Calculated properties

trigonal TaTi7N4 (P3m1)
functional: HSE06
volume of the conventional unit cell: 147.6 Å³
number of atoms in the cell: 12
volume per atom: 12.30 Å³

cubic SnS2O6 (Pa-3)
functional: MACE-MPA-0 (machine-learned potential)
volume of the conventional unit cell (36 atoms): 559.7 Å³

fluorite-type SiO2 (Fm-3m)
functional: MACE-MPA-0 (machine-learned potential)
volume of the conventional unit cell: 95.46 Å³
number of atoms in the cell: 12
volume per atom: 7.955 Å³

alpha-Ta
functional: PET-OMat-S (machine-learned potential)
volume of the conventional unit cell (2 atoms): 36.50 Å³